Formula & Space group & System & Functional & Remark & Result \\
\hline
Mn2VO6 & P42/mnm & at 300 K & r2SCAN+U & - & phonon frequency at which cumulative κ_lat reaches 50% of the total 117 cm-1; phonon frequency at which cumulative κ_lat reaches 90% of the total 285 cm-1 \\
NaPuGe₂Br₈ & P2/m & - & r2SCAN+rVV10 & - & m_e*[010] 6.9 m_e \\
La₃MgGa₂ & P3̄m1 & - & r2SCAN & - & NN La–Ga separation 3.15 Å; NN La–Mg separation 3.34 Å \\
Li4GeO4 & Cmcm & (221) surface, ending in half a plane of Li over Li, 2 O (out of LiO2), Li (out of LiO2), O, Li, GeO, half a plane of Li and GeO, from the bulk band edges & r2SCAN & - & E_vac − E_VBM 5.00 eV \\
Ba₂GaO₃Br & P4/nmm & - & r2SCAN & - & lowest zone-center optical phonon frequency (negative if imaginary) 34.18 cm-1; mean high-frequency relative permittivity 3.963; orientationally averaged refractive index in the long-wavelength limit 1.991; optical birefringence (extraordinary minus ordinary) -0.074 \\
Gd₂IrO₆ & P2₁2₁2₁ & - & r2SCAN & - & conduction-band effective mass 21.00 m_e \\
YLi₂Sn₂ & P4/nmm & - & PET-OMat-S (machine-learned potential) & - & B_0 43 GPa \\
La6ZnGa5 & Immm & (001) surface, 7.9 Å film & HSE06 & - & work function Φ 3.37 eV \\
Ca2Ir2Pb & Immm & - & SCAN & - & electronic DOS in a window of about ±0.2 eV centered on the Fermi energy 0.448 states/eV per atom \\
CaV₂(PO₄)₂ & C2/c & - & r2SCAN+U & - & m_e*[010] 0.59 m_e; effective electron mass at 10° to the a direction 3.6 m_e; electron mass 10° off the ab-plane normal 8.0 m_e \\
Ta₂PdSe₂S₄ & C2/m & calculated at 300 K & r2SCAN+rVV10 & - & median MFP of heat-carrying phonons 120 nm; median group velocity of heat-carrying phonons 2.8 km/s; median phonon lifetime (heat-carrying modes) 38 ps \\
Sr₂Bi₂O₂S₃ & C2/m & - & r2SCAN & - & atomic volume 22.9 Å^3/atom \\
TaNb₂W₅ & I4/mmm & Mo on the Ta site, on 1 of 4 sublattice sites & r2SCAN & - & substitutional energy 0.07 eV \\
InGa₅TeSe₅ & - & neutral Se vacancy (site 1 of 5) in a sheet, 36-atom supercell, referenced to the pure elements & r2SCAN & - & ΔE_f 2.84 eV \\
AgSbSe₃ & C2/m & - & r2SCAN+rVV10 & - & elastic stiffness C11 45.5 GPa; elastic stiffness C12 29.7 GPa; elastic stiffness C13 25.2 GPa; elastic stiffness C22 82.6 GPa; elastic stiffness C23 27.6 GPa; elastic stiffness C33 56.7 GPa \\
Pb₃Cd₂Te₅ & R3̄m & - & PBEsol & - & formation enthalpy -0.32 eV per atom \\
Sc₄Rh₇Sn₆ & Im3̄m & - & r2SCAN & - & N(E_F) with SOC 0.45 per eV per atom \\
rutile-type chromium dioxide & - & - & OFR2 & not the ground state & theoretical energy band gap 0.00 eV \\
monolayer MoSi2N4 on Ta2Se & - & - & r2SCAN+rVV10 & - & work of separation without relaxation 0.346 J m⁻²; sheet-to-surface distance 3.27 Å; work function Φ of the contact 3.82 eV; VL shift on addition of the two-dimensional layer -0.0720 eV \\
Zr₅Pt & Cm & - & r2SCAN & - & optical reflectivity R at 450 nm 57 %; optical reflectivity R at 550 nm 58 %; optical reflectivity R at 633 nm 58 %; optical reflectivity R at 650 nm 59 % \\
BaMg₂CrN₄ & Pmn2₁ & - & r2SCAN & - & theoretical direct band gap 1.79 eV \\
ordered CrS₁.₅Se₀.₅ & P3m1 & - & rev-vdW-DF2 & - & theoretical smallest direct gap 0.550 eV \\
CoMnAlO₄ & P4₁22 & calculated at 600 K & r2SCAN+U & - & lattice thermal conductivity along the a axis 7.6 W m⁻¹ K⁻¹; lattice contribution to the b-axis thermal conductivity 7.6 W m⁻¹ K⁻¹; lattice thermal conductivity along the c axis 6.7 W m⁻¹ K⁻¹ \\
Sc₄Ni₂RhAu & R3̄m & - & r2SCAN & - & Sc 3d partial density of states at the Fermi level per eV per Sc atom 0.55; Ni 3d partial density of states at the Fermi level per eV per Ni atom 0.49; Rh 4d partial density of states at the Fermi level per eV per Rh atom 0.25; Au 5d partial density of states at the Fermi level per eV per Au atom 0.11 \\